Calculated properties

According to DFT-r2SCAN, Sr4V3C3Cl4F4 in Cmcm (wavelength: 555, thickness: 200) has a smallest eigenvalue of the plasma frequency tensor of 0.01 eV, an ω_p,mid/ω_p,max (principal values) of 0.99, a 555 nm reflectivity of 18 %, a negative of the ratio of the real to the imaginary part of the permittivity at 555 nm of 0.00, a CIELAB L* of 48 and an a* (redness/greenness) of -2. At the DFT-PBEsol level, Ni1 Sc1 in Pm3̄m (wavelength: 250, thickness: 10) shows a smallest eigenvalue of the plasma frequency tensor of 6.47 eV, an ω_p,mid/ω_p,max (principal values) of 1, a 250 nm reflectivity of 53 %, a negative of the ratio of the real to the imaginary part of the permittivity at 250 nm of 0.40, a CIELAB L* of 68 and an a* (redness/greenness) of -1. According to DFT-r2SCAN, As1 Te3 Y4 in Pm3̄m has a smallest eigenvalue of the plasma frequency tensor of 5.29 eV, an ω_p,mid/ω_p,max (principal values) of 1, a planar-surface α_s of 49 %, a light transmittance τ_v of a layer of thickness 200 nm under daylight illumination of 2 %, a negative of the ratio of the real to the imaginary part of the permittivity at 555 nm of 0.00 and a 555 nm reflectivity of 18 %. According to DFT-r2SCAN, In1 Ni1 Sr4 in P1̄ (wavelength: 633, thickness: 10) has a smallest eigenvalue of the plasma frequency tensor of 0.95 eV, an ω_p,mid/ω_p,max (principal values) of 0.88, a 633 nm reflectivity of 54 %, a negative of the ratio of the real to the imaginary part of the permittivity at 633 nm of 0.28, a CIELAB L* of 78 and an a* (redness/greenness) of 0.00. According to DFT-r2SCAN, Ca1 Nd5 P2 S4 in C2/m has a smallest eigenvalue of the plasma frequency tensor of 4.25 eV, an ω_p,mid/ω_p,max (principal values) of 0.88, a planar-surface α_s of 50 %, a light transmittance τ_v of a layer of thickness 10 nm under daylight illumination of 85 %, a negative of the ratio of the real to the imaginary part of the permittivity at 633 nm of 0.00 and a 633 nm reflectivity of 4 %. At the DFT-PBEsol level, Sb1 Sc5 Se4 in Immm (wavelength: 555, thickness: 200) shows a smallest eigenvalue of the plasma frequency tensor of 3.92 eV, an ω_p,mid/ω_p,max (principal values) of 0.93, a 555 nm reflectivity of 30 %, a negative of the ratio of the real to the imaginary part of the permittivity at 555 nm of 0.00, a CIELAB L* of 61.6 and an a* (redness/greenness) of 0.00. At the DFT-r2SCAN level, Ca2 La2 Li12 Te3 in R3̄m shows a smallest eigenvalue of the plasma frequency tensor of 0.96 eV, an ω_p,mid/ω_p,max (principal values) of 1, a planar-surface α_s of 27 %, a light transmittance τ_v of a layer of thickness 10 nm under daylight illumination of 76 %, a negative of the ratio of the real to the imaginary part of the permittivity at 800 nm of 4.50 and a 800 nm reflectivity of 89 %. At the DFT-r2SCAN level, Ba2 Na2 O1 in P6₃/mmc shows a smallest eigenvalue of the plasma frequency tensor of 1.90 eV, an ω_p,mid/ω_p,max (principal values) of 0.82, a planar-surface α_s of 38 %, a light transmittance τ_v of a layer of thickness 10 nm under daylight illumination of 71 %, a negative of the ratio of the real to the imaginary part of the permittivity at 633 nm of 1.06 and a 633 nm reflectivity of 58 %. At the DFT-r2SCAN level, K6 Na6 O6 W1 in R3̄ shows a smallest eigenvalue of the plasma frequency tensor of 1.14 eV, an ω_p,mid/ω_p,max (principal values) of 1, a planar-surface α_s of 60 %, a light transmittance τ_v of a layer of thickness 10 nm under daylight illumination of 83 %, a negative of the ratio of the real to the imaginary part of the permittivity at 633 nm of 0.69 and a 633 nm reflectivity of 43 %. According to r2SCAN+D4, P1 Te2 Zr2 in R3̄m has a smallest eigenvalue of the plasma frequency tensor of 1.76 eV, an ω_p,mid/ω_p,max (principal values) of 1, a planar-surface α_s of 57 %, a negative of the ratio of the real to the imaginary part of the permittivity at 633 nm of 0.00, a 633 nm reflectivity of 38 % and an absolute reflectance anisotropy between polarizations at 633 nm of 14 points. According to DFT-r2SCAN, Cu4 Ge1 in I4/m (wavelength: 633, thickness: 10) has a smallest eigenvalue of the plasma frequency tensor of 7.03 eV, an ω_p,mid/ω_p,max (principal values) of 1, a 633 nm reflectivity of 64 %, a negative of the ratio of the real to the imaginary part of the permittivity at 633 nm of 0.70, a CIELAB L* of 82 and an a* (redness/greenness) of 2.